First-principles data

Within r2SCAN meta-GGA, BaYAg2 [P4/mmm] is found to have a conventional cell volume of 112.9 Å³ and a number of atoms in the cell of 4.
Within PET-OMat-S (machine-learned potential), Cr2Pd4AgAu [#139] is found to have a unit cell volume (16 atoms) of 250.0 Å³ and a volume per atom of 15.63 Å³.
InRhI6 [#148] was studied in r2SCAN+rVV10, where its cell volume (hexagonal axes, Z = 3) equals 805.9 Å³.
cubic TiO2 [#225] was studied in PET-MAD-S 1.6 (machine-learned potential), where its unit cell volume equals 110.5 Å³ and its number of formula units Z equals 4.
Within r2SCAN meta-GGA, NiFe [Pm-3m] is found to have a cell volume of 22.95 Å³ and a number of formula units Z of 1.
Within r2SCAN meta-GGA, DyV6Sn6 [P6/mmm] is found to have a cell volume V of 239.1 Å³, a number of atoms in the cell of 13 and a volume per atom of 18.39 Å³.
Within SevenNet-0+D3(BJ) (machine-learned potential), Sr3Ca2O5 [#12] is found to have a volume of the conventional unit cell (20 atoms) of 315.7 Å³.
Nb18O19 [#123] was studied in r2SCANh, where its unit-cell volume equals 452.9 Å³ and its number of formula units Z equals 1.
Within DFT-LDA, SrCaRu4P4 [#65] is found to have a cell volume of 321.6 Å³ and a number of formula units Z of 2.
K2Te3 [#62] was studied in r2SCAN+rVV10, where its volume of the conventional unit cell equals 736.0 Å³, its number of atoms in the cell equals 20 and its volume per atom equals 36.80 Å³.
LaPtNiAl [#160] was studied in DFT-LDA, where its volume of the conventional unit cell (hexagonal axes) equals 225.7 Å³ and its number of formula units Z equals 3.
AuPdSn2 [P-3m1] was studied in DFT (PBE), where its unit cell volume (Z = 1) equals 88.15 Å³.